Computed values

titanium digermanide [Cmcm] was studied in r2SCAN, where its titanium 3d occupation number per atom equals 3.1, its DOS-weighted average of E − EF over occupied Ti 3d states equals -2.29 eV, its germanium 4s occupation number per atom equals 1.4, its DOS-weighted average of E − EF over occupied Ge 4s states equals -9.23 eV, its germanium 4p occupation number per atom equals 2.8 and its DOS-weighted average of E − EF over occupied Ge 4p states equals -4.25 eV.
Within r2SCAN+rVV10, Ba2PdAgSb2 [P-6m2] is found to have a free-carrier plasma frequency of 3.08 eV, a root-mean-square Fermi velocity of 6.65 ×10⁵ m/s, a product of resistivity and mean free path of 35.1 ×10⁻¹⁶ Ω m², a smallest principal plasma frequency of 0.22 eV, a largest principal value of ωp of 3.77 eV and a resistivity × MFP along the best axis of 23.4 ×10⁻¹⁶ Ω m².
BaAgIn2Ge [I4mm] was studied in r2SCAN, where its mean interband ε″ (800–2500 nm) equals 21.
CeZnSbO [P4/nmm] was studied in r2SCAN, where its Ce 5d projected DOS at the Fermi level (states/eV per Ce atom) equals 0.002, its Ce 4f projected DOS at the Fermi level (states/eV per Ce atom) equals 0.11, its Zn 3d projected DOS at the Fermi level (states/eV per Zn atom) equals 0.00, its Sb 5s projected DOS at the Fermi level (states/eV per Sb atom) equals 0.00, its Sb 5p projected DOS at the Fermi level (states/eV per Sb atom) equals 0.004 and its O 2p projected DOS at the Fermi level (states/eV per O atom) equals 0.003.
the InGaSb (43.75% In)–AlGaSb (93.75% Al) heterointerface, pseudomorphic on Al0.75Ga0.25Sb(110) was studied in HSE06 + spin-orbit coupling, where its band offset CBM(Al0.9375Ga0.0625Sb) − CBM(In0.4375Ga0.5625Sb) equals 0.576 eV, its band offset VBM(In0.4375Ga0.5625Sb) − VBM(Al0.9375Ga0.0625Sb) equals 0.614 eV and its calculated Eg(Al0.9375Ga0.0625Sb) equals 1.482 eV.
CaTiF5 [P2_1/c] was studied in r2SCAN+U, where its energy above the ground-state hull equals 14 meV atom⁻¹ and its calculated density equals 2.96 g/cm³.
SrZnF5 [C2/c] was studied in r2SCAN, where its minimum Zn–F interatomic distance equals 1.83 Å and its minimum Sr–F interatomic distance equals 2.40 Å.
Within PET-OMat-S (machine-learned potential), Hf3CuCo2 [P-3m1] is found to have an elastic stiffness c44 of 44.74 GPa, a Poisson's ratio (Hill) of 0.359, a vL (polycrystal) of 4.074 km s⁻¹, a vt (polycrystal) of 1.912 km s⁻¹ and a Debye temperature ΘD from the average sound velocity of 254.1 K.
Within r2SCAN+U, CdNiF5 [C2/c] is found to have an energy above the ground-state hull of 13 meV atom⁻¹ and a calculated density of 4.76 g/cm³.
BaAu4In2 [I4/mmm] was studied in HSE06, where its calculated E_gap equals 0.00 eV.
LaMg4Ag2 [P42/mnm] was studied in r2SCAN, where its ε2 at 0.5 eV excluding the intraband (Drude) term equals 96, its ε2 at 0.75 eV excluding the intraband (Drude) term equals 67, its ε2 at 1 eV excluding the intraband (Drude) term equals 44, its ε2 at 1.25 eV excluding the intraband (Drude) term equals 32, its ε2 at 1.5 eV excluding the intraband (Drude) term equals 28 and its ε2 at 2 eV excluding the intraband (Drude) term equals 19.
Within HSE06, Al2B3N5 [R3m] (-2.25% biaxial strain in the (0001) plane) is found to have a calculated direct band gap of 4.836 eV.